compound; symmetry; functional; reflectance at 450 nm [%]; reflectance at 550 nm [%]; reflectance at 633 nm [%]; reflectance at 650 nm [%]
In3Se4; R-3m, No. 166; r2SCAN+rVV10; 34; 29; 25; 26
Hf4BiSbAs2; P-6m2, No. 187; r2SCAN; 47; 43; 44; 44